Simulation summary

PBEsol gives Ta3PbC (tantalum lead carbide) (space group Cmcm) a unit cell volume (Z = 4) of 333.0 Å³.

r2SCAN predicts that FeRhO2(OH)2 (space group P21/c) has a unit cell volume of 130.2 Å³, a number of atoms in the cell of 16 and a volume per atom of 8.140 Å³.

r2SCAN predicts that BaCo2Si2 (barium cobalt silicide) (space group I4/mmm) has a cell volume (10 atoms) of 186.8 Å³.

r2SCAN predicts that BaNi20N4 (barium nickel nitride) (space group P4/mmm) has a unit-cell volume (25 atoms) of 301.8 Å³ and a volume per atom of 12.07 Å³.

rev-vdW-DF2 predicts that InScAsCl (space group R3m) has a conventional cell volume (hexagonal axes, 12 atoms) of 351.6 Å³ and a volume per atom of 29.30 Å³.

vdW-DF-cx gives rhombohedral antimony a volume of the conventional unit cell (hexagonal axes, 6 atoms) of 181.6 Å³.

MACE-MPA-0 (machine-learned potential) gives Ga7AlP8 (gallium aluminum phosphide) (space group P-4m2) a conventional cell volume of 333.9 Å³ and a number of formula units Z of 1.

LDA gives Ti4PbSiC2 (space group P-6m2) a unit cell volume (Z = 1) of 108.3 Å³.